First-principles data

According to r2SCAN, CoPd3 in #44 has a formation energy of 0.03 eV/atom.
At the r2SCAN level, Zr4PN3 in #194 shows a real part of the dielectric function at 633 nm of -20 and an imaginary dielectric function ε2(633 nm) of 21.
At the r²SCAN+rVV10 level, C10H30N4NiO6 in P-1 shows an average volume of nitrogen atoms by Bader partitioning of 12.1 Å³, an average volume of hydrogen atoms by Bader partitioning of 5.1 Å³, an average volume of nickel atoms by Bader partitioning of 9.2 Å³, an average volume of carbon atoms by Bader partitioning of 7.9 Å³ and an average volume of oxygen atoms by Bader partitioning of 16.1 Å³.
At the HSE06 level, F on S's site in CuScS2 in P3m1 (site 1a at 0 0 0.62) shows a (1+/0) CTL above the VBM of 1.86 eV and a donor ionization energy (1+/0) of 0.04 eV.
At the r²SCAN+rVV10 level, Pm-3m NbIr3(111) on P42/mnm TaO2(100) shows an interface separation energy of 3.07 J m-2, a shortest distance across the interface of 2.08 Å and a CPD of 0.883 eV.
At the r²SCAN+rVV10 level, C12H8Br2S in #7 shows an energy above the ground-state hull of 215 meV/atom, a cohesive energy of 5.02 eV/atom and a crystal density of 2.06 g/cm³.
At the r2SCAN level, Ti5PdIn4 in #123 shows an electric field gradient Vzz at Pd of -5.54 ×10²¹ V/m², an asymmetry parameter of the electric field gradient at Pd of 0.00, a magnitude of CQ(Pd) of 88.4 MHz and a max. NQR freq. (Pd) of 26.5 MHz.
At the r²SCAN+rVV10 level, melt-quenched amorphous Al0.53Mg0.47O1.102N0.109 (remark: a learned potential made the glass) shows a harmonic heat capacity at 500 K of 1.05 J g⁻¹ K⁻¹ and a harmonic heat capacity at 600 K of 1.10 J g⁻¹ K⁻¹.